DFT results

Cu2CdSiTe2Se2 [Fmm2] by r2SCAN+SOC (remark: The undoped crystal's own electrons and holes change the coefficient by 10 μV/K or more up to 10¹⁸ per cm³ at 600 K and up to 10¹⁹ at 900 K, and the second set's often at heavier doping and lower temperature too. Those values, of which some even have their sign reversed, hang on the gap, and on giving electrons and holes the same relaxation time. r2SCAN usually makes a gap too narrow. HSE06 gives these bands a gap of 1.08 eV) => intrinsic Seebeck coefficient along the a axis at room temperature -260 μV/K, intrinsic Seebeck coefficient along the a axis at 600 K -181 μV/K, intrinsic Seebeck coefficient along the a axis at 900 K -137 μV/K, S_b (undoped, 300 K) -816 μV/K, S_b (undoped, 600 K) -434 μV/K, S_b (undoped, 900 K) -293 μV/K
SrAg2Te2 [P-3m1] by HSE06+SOC => intrinsic Seebeck coefficient at 900 K -448 μV/K
MgPtAu2O4 [P2/m] by r2SCAN+SOC (remark: The undoped crystal's own electrons and holes change the coefficient by 10 μV/K or more up to 10¹⁹ per cm³ at 300 K, up to 10¹⁹ at 600 K and up to 10²⁰ at 900 K, and the second set's often at heavier doping and lower temperature too. Those values hang on the gap, and on giving electrons and holes the same relaxation time. r2SCAN usually makes a gap too narrow. HSE06 gives these bands a gap of 0.75 eV) => intrinsic S at room temperature along the principal axis with the smallest σ -125 μV/K, intrinsic S at T = 600 K along the principal axis with the smallest σ -136 μV/K, intrinsic S at T = 900 K along the principal axis with the smallest σ -154 μV/K
CaGeSe2 [Pm] by HSE06+SOC => intrinsic Seebeck coefficient at 600 K -71 μV/K, intrinsic Seebeck coefficient at 900 K -61 μV/K
In3GaF6 [Fmmm] by r2SCAN+SOC (remark: The undoped crystal's own electrons and holes change the coefficient by 10 μV/K or more up to 10¹⁸ per cm³ at 900 K, and the second set's often at heavier doping and lower temperature too. Those values hang on the gap, and on giving electrons and holes the same relaxation time. r2SCAN usually makes a gap too narrow. HSE06 gives these bands a gap of 1.83 eV) => intrinsic Seebeck coefficient at 900 K -316 μV/K
chalcopyrite InAlAs2 by r2SCAN+SOC => intrinsic Seebeck coefficient at 900 K -482 μV/K
CuGaS2 [Pmn2_1] by r2SCAN+SOC (remark: The undoped crystal's own electrons and holes change the coefficient by 10 μV/K or more up to 10¹⁹ per cm³ at 300 K, up to 10²⁰ at 600 K and up to 10²⁰ at 900 K, and the second set's often at heavier doping and lower temperature too. Those values, of which some even have their sign reversed, hang on the gap, and on giving electrons and holes the same relaxation time. r2SCAN can close a real gap. HSE06 gives these bands a gap of 0.73 eV) => intrinsic S_cc(300 K) -76 μV/K, intrinsic S_cc(600 K) -71 μV/K, intrinsic S_cc(900 K) -66 μV/K
Sn5TeSe4 [C2/m] by r2SCAN+SOC (remark: The undoped crystal's own electrons and holes change the coefficient by 10 μV/K or more up to 10¹⁸ per cm³ at 300 K, up to 10¹⁹ at 600 K and up to 10²⁰ at 900 K, and the second set's often at heavier doping and lower temperature too. Those values, of which some even have their sign reversed, hang on the gap, and on giving electrons and holes the same relaxation time. r2SCAN usually makes a gap too narrow. HSE06 gives these bands a gap of 0.14 eV) => Seebeck coefficient along the most conductive principal axis at room temperature without doping -100 μV/K, Seebeck coefficient along the most conductive principal axis at 600 K without doping -31 μV/K, Seebeck coefficient along the most conductive principal axis at 900 K without doping 4 μV/K, Seebeck coeff. (intrinsic, 2nd most conductive direction, 300 K) -88 μV/K, Seebeck coeff. (intrinsic, 2nd most conductive direction, 600 K) -36 μV/K, Seebeck coeff. (intrinsic, 2nd most conductive direction, 900 K) 6 μV/K
Ag2ZnSnTe2S2 [Fmm2] by HSE06+SOC => intrinsic Seebeck coefficient along the a axis at room temperature 55 μV/K, intrinsic Seebeck coefficient along the a axis at 600 K 125 μV/K, intrinsic Seebeck coefficient along the a axis at 900 K 146 μV/K, S_b (undoped, 300 K) -405 μV/K, S_b (undoped, 600 K) -247 μV/K, S_b (undoped, 900 K) -227 μV/K
Ga8SbAs7 [F-43m] by r2SCAN+SOC (remark: The undoped crystal's own electrons and holes change the coefficient by 10 μV/K or more up to 10¹⁸ per cm³ at 600 K and up to 10¹⁹ at 900 K, and the second set's often at heavier doping and lower temperature too. Those values, of which some even have their sign reversed, hang on the gap, and on giving electrons and holes the same relaxation time. r2SCAN usually makes a gap too narrow. HSE06 gives these bands a gap of 0.83 eV) => intrinsic Seebeck coefficient at room temperature -522 μV/K, intrinsic Seebeck coefficient at 600 K -253 μV/K, intrinsic Seebeck coefficient at 900 K -167 μV/K
BiS2 [C2/m] by r2SCAN+SOC (remark: The undoped crystal's own electrons and holes change the coefficient by 10 μV/K or more up to 10¹⁸ per cm³ at 900 K, and the second set's often at heavier doping and lower temperature too. Those values hang on the gap, and on giving electrons and holes the same relaxation time. r2SCAN usually makes a gap too narrow. HSE06 gives these bands a gap of 1.23 eV) => Seebeck coefficient along the most conductive principal axis at 600 K without doping -151 μV/K, Seebeck coefficient along the most conductive principal axis at 900 K without doping -62 μV/K, Seebeck coeff. (intrinsic, 2nd most conductive direction, 600 K) 452 μV/K, Seebeck coeff. (intrinsic, 2nd most conductive direction, 900 K) 333 μV/K, intrinsic S at T = 600 K along the principal axis with the smallest σ 328 μV/K, intrinsic S at T = 900 K along the principal axis with the smallest σ 196 μV/K
HgGeS [Pmmn] by r2SCAN+SOC (remark: The undoped crystal's own electrons and holes change the coefficient by 10 μV/K or more up to 10²⁰ per cm³ at 300 K, up to 10²⁰ at 600 K and up to 10²⁰ at 900 K, and the second set's often at heavier doping and lower temperature too. Those values, of which some even have their sign reversed, hang on the overlap, and on giving electrons and holes the same relaxation time. r2SCAN can close a real gap. HSE06 gives these bands no gap) => intrinsic Seebeck coefficient at room temperature -8 μV/K, intrinsic Seebeck coefficient at 600 K -14 μV/K, intrinsic Seebeck coefficient at 900 K -23 μV/K
BaAs2 [Pc] by r2SCAN+SOC (remark: The undoped crystal's own electrons and holes change the coefficient by 10 μV/K or more up to 10¹⁹ per cm³ at 600 K and up to 10²⁰ at 900 K, and the second set's often at heavier doping and lower temperature too. Those values, of which some even have their sign reversed, hang on the gap, and on giving electrons and holes the same relaxation time. r2SCAN usually makes a gap too narrow. HSE06 gives these bands a gap of 0.82 eV) => intrinsic Seebeck coefficient at room temperature -365 μV/K, intrinsic Seebeck coefficient at 600 K -195 μV/K, intrinsic Seebeck coefficient at 900 K -136 μV/K
BaTe2 [Pnma] by r2SCAN+SOC (remark: The undoped crystal's own electrons and holes change the coefficient by 10 μV/K or more up to 10¹⁸ per cm³ at 600 K and up to 10¹⁹ at 900 K, and the second set's often at heavier doping and lower temperature too. Those values, of which some even have their sign reversed, hang on the gap, and on giving electrons and holes the same relaxation time. r2SCAN usually makes a gap too narrow. HSE06 gives these bands a gap of 0.76 eV) => intrinsic Seebeck coefficient at room temperature -226 μV/K, intrinsic Seebeck coefficient at 600 K -146 μV/K, intrinsic Seebeck coefficient at 900 K -122 μV/K
Re4Si7 [Cm] by r2SCAN+SOC (remark: The undoped crystal's own electrons and holes change the coefficient by 10 μV/K or more up to 10¹⁹ per cm³ at 300 K, up to 10²⁰ at 600 K and up to 10²⁰ at 900 K, and the second set's often at heavier doping and lower temperature too. Those values, of which some even have their sign reversed, hang on the overlap, and on giving electrons and holes the same relaxation time. HSE06 gives these bands a gap of 0.25 eV) => intrinsic S at room temperature along the principal axis with the smallest σ -190 μV/K, intrinsic S at T = 600 K along the principal axis with the smallest σ -223 μV/K, intrinsic S at T = 900 K along the principal axis with the smallest σ -239 μV/K
BaAu2SiS4 [I222] by r2SCAN+SOC => intrinsic Seebeck coefficient along the a axis at 600 K -744 μV/K, intrinsic Seebeck coefficient along the a axis at 900 K -515 μV/K, S_b (undoped, 600 K) 146 μV/K, S_b (undoped, 900 K) 117 μV/K, intrinsic S_cc(600 K) -65 μV/K, intrinsic S_cc(900 K) -64 μV/K
Pt2TeSe3 [C2/m] by r2SCAN+SOC (remark: The undoped crystal's own electrons and holes change the coefficient by 10 μV/K or more up to 10²⁰ per cm³ at 300 K, up to 10²⁰ at 600 K and up to 10²¹ at 900 K, and the second set's often at heavier doping and lower temperature too. Those values, of which some even have their sign reversed, hang on the gap, and on giving electrons and holes the same relaxation time. r2SCAN usually makes a gap too narrow. HSE06 gives these bands a gap of 0.30 eV) => intrinsic Seebeck coefficient at room temperature -64 μV/K, intrinsic Seebeck coefficient at 600 K -78 μV/K, intrinsic Seebeck coefficient at 900 K -90 μV/K
C7H6CuIN4 [C2] by r2SCAN+SOC (remark: The undoped crystal's own electrons and holes change the coefficient by 10 μV/K or more up to 10¹⁸ per cm³ at 900 K, and the second set's often at heavier doping and lower temperature too. Those values hang on the gap, and on giving electrons and holes the same relaxation time. r2SCAN usually makes a gap too narrow. HSE06 gives these bands a gap of 2.79 eV; The holes are so heavy that they may hop rather than move in bands, which the calculation assumes) => intrinsic Seebeck coefficient at 900 K -326 μV/K
ZnAl2Te3Se [P1] by r2SCAN+SOC => Seebeck coefficient along the most conductive principal axis at 900 K without doping -573 μV/K, Seebeck coeff. (intrinsic, 2nd most conductive direction, 900 K) -491 μV/K, intrinsic S at T = 900 K along the principal axis with the smallest σ -829 μV/K
Lu3BiO3 [C2/m] by HSE06+SOC => intrinsic Seebeck coefficient at room temperature 754 μV/K, intrinsic Seebeck coefficient at 600 K 425 μV/K, intrinsic Seebeck coefficient at 900 K 316 μV/K
InS [P-6m2] by r2SCAN+SOC => intrinsic Seebeck coefficient at 900 K -300 μV/K
Ag3PSe4 [I-42m] by r2SCAN+SOC (remark: The undoped crystal's own electrons and holes change the coefficient by 10 μV/K or more up to 10¹⁸ per cm³ at 600 K and up to 10¹⁹ at 900 K, and the second set's often at heavier doping and lower temperature too. Those values, of which some even have their sign reversed, hang on the gap, and on giving electrons and holes the same relaxation time. r2SCAN usually makes a gap too narrow. HSE06 gives these bands a gap of 1.29 eV) => intrinsic Seebeck coefficient at 600 K -356 μV/K, intrinsic Seebeck coefficient at 900 K -230 μV/K
CaIn2P2 [P6_3/mmc] by r2SCAN+SOC (remark: The undoped crystal's own electrons and holes change the coefficient by 10 μV/K or more up to 10¹⁸ per cm³ at 900 K, and the second set's often at heavier doping and lower temperature too. Those values hang on the gap, and on giving electrons and holes the same relaxation time. r2SCAN usually makes a gap too narrow) => intrinsic Seebeck coefficient at 600 K 89 μV/K, intrinsic Seebeck coefficient at 900 K 57 μV/K
GaAlSb2 [I-42d] by r2SCAN+SOC (remark: The undoped crystal's own electrons and holes change the coefficient by 10 μV/K or more up to 10¹⁸ per cm³ at 900 K, and the second set's often at heavier doping and lower temperature too. Those values hang on the gap, and on giving electrons and holes the same relaxation time. r2SCAN usually makes a gap too narrow. HSE06 gives these bands a gap of 1.23 eV) => intrinsic Seebeck coefficient along the a axis at 600 K -287 μV/K, intrinsic Seebeck coefficient along the a axis at 900 K -204 μV/K, intrinsic S_cc(600 K) -226 μV/K, intrinsic S_cc(900 K) -150 μV/K
BaAgSb [P63/mmc] by HSE06+SOC => intrinsic Seebeck coefficient along the a axis at room temperature 215 μV/K, intrinsic Seebeck coefficient along the a axis at 600 K 82 μV/K, intrinsic Seebeck coefficient along the a axis at 900 K 52 μV/K, intrinsic S_cc(300 K) 103 μV/K, intrinsic S_cc(600 K) 62 μV/K, intrinsic S_cc(900 K) 76 μV/K
Ag2HgGeS4 [Pc] by HSE06+SOC => intrinsic Seebeck coefficient at 900 K -690 μV/K
Cu2InGaS4 [I-42m] by HSE06+SOC => intrinsic Seebeck coefficient along the a axis at 900 K -470 μV/K, intrinsic S_cc(900 K) -463 μV/K
Cd2GeAs4 [Pnma] by r2SCAN+SOC (remark: The undoped crystal's own electrons and holes change the coefficient by 10 μV/K or more up to 10¹⁸ per cm³ at 600 K and up to 10¹⁹ at 900 K, and the second set's often at heavier doping and lower temperature too. Those values, of which some even have their sign reversed, hang on the gap, and on giving electrons and holes the same relaxation time. r2SCAN usually makes a gap too narrow. HSE06 gives these bands a gap of 0.66 eV) => intrinsic Seebeck coefficient along the a axis at room temperature -428 μV/K, intrinsic Seebeck coefficient along the a axis at 600 K -115 μV/K, intrinsic Seebeck coefficient along the a axis at 900 K 23 μV/K, S_b (undoped, 300 K) -333 μV/K, S_b (undoped, 600 K) -243 μV/K, S_b (undoped, 900 K) -217 μV/K
Na2PdH2 [I4/mmm] by HSE06+SOC => intrinsic Seebeck coefficient at room temperature -31 μV/K, intrinsic Seebeck coefficient at 600 K -50 μV/K, intrinsic Seebeck coefficient at 900 K -59 μV/K
HoB2C2 [P4/mbm] by r2SCAN+SOC (remark: The undoped crystal's own electrons and holes change the coefficient by 10 μV/K or more up to 10²¹ per cm³ at 300 K, up to 10²¹ at 600 K and up to 10²¹ at 900 K, and the second set's often at heavier doping and lower temperature too. Those values, of which some even have their sign reversed, hang on the overlap, and on giving electrons and holes the same relaxation time. r2SCAN can close a real gap. In the DFT code and without spin-orbit coupling, HSE06 gives these bands no gap) => intrinsic Seebeck coefficient along the a axis at room temperature -2 μV/K, intrinsic Seebeck coefficient along the a axis at 600 K -3 μV/K, intrinsic Seebeck coefficient along the a axis at 900 K -5 μV/K, intrinsic S_cc(300 K) -12 μV/K, intrinsic S_cc(600 K) -23 μV/K, intrinsic S_cc(900 K) -29 μV/K
BiRe2O6 [C2/c] by r2SCAN+SOC (remark: The undoped crystal's own electrons and holes change the coefficient by 10 μV/K or more up to 10²¹ per cm³ at 300 K, up to 10²¹ at 600 K and up to 10²¹ at 900 K, and the second set's often at heavier doping and lower temperature too. Those values, of which some even have their sign reversed, hang on the overlap, and on giving electrons and holes the same relaxation time. r2SCAN can close a real gap. HSE06 gives these bands no gap) => Seebeck coefficient along the most conductive principal axis at room temperature without doping -7 μV/K, Seebeck coefficient along the most conductive principal axis at 600 K without doping -5 μV/K, Seebeck coefficient along the most conductive principal axis at 900 K without doping -22 μV/K, Seebeck coeff. (intrinsic, 2nd most conductive direction, 300 K) -17 μV/K, Seebeck coeff. (intrinsic, 2nd most conductive direction, 600 K) -24 μV/K, Seebeck coeff. (intrinsic, 2nd most conductive direction, 900 K) -1 μV/K
layered LiNbO2 by r2SCAN+SOC => intrinsic Seebeck coefficient at 900 K 569 μV/K